First-principles data

We ran r2SCAN+rVV10 on an IrSi(010) [Pnma]/Ba4Ta2O9(0001) [P6_3/m] junction and found that its shortest distance across is 3.40 Å and its interface dipole is 1.47 eV. When a CuAl(11-2) [C2/m]/YNiSb(110) [F-43m] junction is calculated with r2SCAN+rVV10, the shortest distance across is 2.39 Å and the interface dipole is 0.89 eV.